BiCoO(AsO4) (P-1), (010) surface, ending in half a plane of O over Co | r2SCAN+U | surface energy: 0.80 J/m2
K3NaMo2O8 (P-3m1) | DFT (PBEsol) | energy of formation: -2.12 eV/atom
Ba2TaWO6 (Fm-3m) | r2SCAN+U | gap slope with pressure: -33.3 meV/GPa | computed gap slope with log volume: 5.75 eV | computed least direct gap slope with log volume: 4.59 eV | log moment slope with log volume: 0.40 | hydrostatic bulk modulus: 173 GPa
Cu$_{2}$ZnO$_{4}$ (Fd-3m) | r2SCAN meta-GGA | gap slope with pressure: 0.0 meV/GPa | computed gap slope with log volume: 0.01 eV | computed least direct gap slope with log volume: -2.14 eV | log moment slope with log volume: 0.06 | hydrostatic bulk modulus: 185 GPa
trigonal Cd2 Eu1 Sb2 (#164) | DFT (PBEsol) | volume: 28.4 Å³/atom
CaPt (R-3m) | r2SCAN+rVV10 | barrier to sliding: 1.91 meV/Å² | barrier to sliding, at the harder gap if there are two: 1.91 meV/Å²
TaWMo2 (Imm2) | r2SCAN meta-GGA | reflectance (450 nm): 55 % | reflectance (550 nm): 56 % | reflectance (633 nm): 58 % | reflectance (650 nm): 58 %
Y(CN$_{2}$)F (P2$_{1}$/m), magnesium-for-yttrium substitution | r2SCAN with HSE06 band edges (remark: further charges may be stable) | zero phonon line (electron capture at charge 0): 3.69 eV | relaxation energy (electron capture at charge 0): 0.85 eV | mean phonon energy (electron capture at charge 0): 58 meV | lower bound on the Huang Rhys factor (electron capture at charge 0): 14.8 | classical barrier to nonradiative capture (electron capture at charge 0): 2.36 eV | emission peak if radiative (electron capture at charge 0): 2.84 eV